Calculated properties

compound & symmetry & case & functional & remark & result \\
\hline
cubic Y2O3 & Ia-3 & Al on Y's site next to Ge on Y's site & PBE0 & - & (2+/+) charge transition level above the VBM 1.31 eV; (+/−) charge transition level above the VBM 3.98 eV \\
SrYF5 & C2/c & S on F's site, site 4e at 0 0.88 0.25 & HSE06 & further charges may be stable & (3+/+) charge transition level above the VBM 2.93 eV; (3+/+) charge transition level below the CBM 6.55 eV; (+/0) charge transition level above the VBM 3.96 eV; (+/0) charge transition level below the CBM 5.52 eV; (0/−) charge transition level above the VBM 4.40 eV; (0/−) charge transition level below the CBM 5.08 eV \\
monoclinic AlCa$_3$N$_3$ & #14 & antisite Al on the N sublattice, 4e (0.34, 0.07, 0.68) & HSE06 & - & (4+/3+) charge transition level above the VBM 1.58 eV; (4+/3+) charge transition level below the CBM 2.06 eV; (3+/+) charge transition level above the VBM 2.18 eV; (3+/+) charge transition level below the CBM 1.46 eV; (−/2−) charge transition level above the VBM 2.89 eV; (−/2−) charge transition level below the CBM 0.75 eV \\
orthorhombic BaTe$_4$Y$_2$ & #62 & native Y interstitial & HSE06 & further charges may be stable & (3+/2+) charge transition level above the VBM 0.92 eV; (3+/2+) charge transition level below the CBM 0.48 eV; (2+/+) charge transition level above the VBM 1.28 eV; (2+/+) charge transition level below the CBM 0.13 eV \\
alpha-quartz O$_2$Si & #154 & Li-C pair (Li$_{i}$–C$_{O}$) & r²SCAN & the host may rearrange around C_O–Li_i(+3); C_O–Li_i(+3) may not be converged; C_O–Li_i(+1) is lower with its parts further apart & (3+/+) charge transition level above the VBM 0.23 eV \\
monoclinic Ag$_2$GeHgS$_3$Te & #8 & vacant S site, Wyckoff site 4b, x = 0.35, y = 0.28, z = 0.23 & HSE06 & further charges may be stable & (2+/0) charge transition level above the VBM 0.20 eV; (2+/0) charge transition level below the CBM 0.60 eV \\
alpha-CuGaO$_2$ & - & vacant Ga site & r2SCAN with HSE06 band edges & further charges may be stable & (−/2−) charge transition level above the VBM 0.45 eV; (−/2−) charge transition level below the CBM 2.00 eV; (2−/3−) charge transition level above the VBM 0.80 eV; (2−/3−) charge transition level below the CBM 1.65 eV \\
monoclinic CuLaS$_2$ & #14 & Cl on the S site, 4e (0.42, 0.12, 0.72) & r2SCAN with HSE06 band edges & further charges may be stable & (+/−) charge transition level above the VBM 2.09 eV; (+/−) charge transition level below the CBM 0.11 eV \\